DFT results

crystal	space group	system	theory	remark	result
Al2Ca3Si2	Immm, No. 71	free carriers (electrons)	r²SCAN + spin-orbit coupling	The undoped crystal's own electrons and holes change the coefficient by 10 μV/K or more up to 10²¹ per cm³ at 300 K, up to 10²¹ at 600 K and up to 10²¹ at 900 K, and the second set's often at heavier doping and lower temperature too. Those values, of which some even have their sign reversed, hang on the overlap, and on giving electrons and holes the same relaxation time. r2SCAN can close a real gap. HSE06 gives these bands no gap	thermopower at 900 K for a doping level of 1e+18 cm⁻³ -4 μV K⁻¹; thermopower at 900 K for a doping level of 1e+19 cm⁻³ -4 μV K⁻¹; thermopower at 900 K for a doping level of 1e+20 cm⁻³ -4 μV K⁻¹; thermopower at 900 K for a doping level of 1e+21 cm⁻³ -3 μV K⁻¹
ULiI6	C2, No. 5	-	r²SCAN+rVV10 shifted to the HSE06 gap	-	theoretical onset energy in excess of the band gap E_g 0.11 eV; optical absorption edge at 10 μm⁻¹ (direct transitions only) 2.05 eV; absorption coefficient at 589 nm from direct transitions 11 per μm; theoretical maximum power conversion efficiency of a 0.5 μm thick solar cell from direct absorption 25.3 %